When a N-on-Se substitution (NSe) in Al₂Se₃ (aluminum selenide) (space group Cc) (site 4a at 0.36 0.41 0.12, in the growth that favours it most) is calculated with r2SCAN with HSE06 band edges (remark: further charges may be stable), the formation energy with Fermi level in mid gap is 0.81 eV. We ran r2SCAN+rVV10 with HSE06 band edges on a Br-on-I substitution (BrI) in Re₆Se₇I₄ (space group R3c) (site 6a at 0 0 0.14, in equilibrium with the phases into which the crystal would decompose) and found that its formation energy with Fermi level in mid gap is 0.29 eV. When a F-on-S substitution (FS) in Ag₂CdSiSe₂S₂ (space group C2) (in the growth that favours it most) is calculated with r2SCAN with HSE06 band edges, the formation energy with Fermi level in mid gap is 1.15 eV. We ran r2SCAN with HSE06 band edges on a Ga-on-Al antisite (GaAl) in Ga₂Al₂As₂O₉ (space group Pbam) (in the growth that favours it most) (remark: further charges may be stable) and found that its formation energy with Fermi level in mid gap is 0.24 eV. We ran r2SCAN with HSE06 band edges on C on N's site in MoN2 (space group P63/mmc) (in equilibrium with the phases into which the crystal would decompose) and found that its formation energy with Fermi level in mid gap is 0.72 eV. When Li on Zn's site in Bi6ZnO7(PO4)2 (space group C2) (in the growth that favours it most) is calculated with r2SCAN with HSE06 band edges, the formation energy with Fermi level in mid gap is 0.08 eV. We ran r2SCAN+rVV10 with HSE06 band edges on a vacancy on the Se sublattice (VSe) in WMoSe₄ (space group P3̄m1) (site 2d at 1/3 2/3 0.44, in the growth that favours it most) and found that its formation energy with Fermi level in mid gap is 2.15 eV. We ran r2SCAN with HSE06 band edges on a F-on-O substitution (FO) in α-lithium orthoborate (site 4e at 0.47 0.14 0.4, in the growth that favours it most) and found that its formation energy with Fermi level in mid gap is 1.35 eV.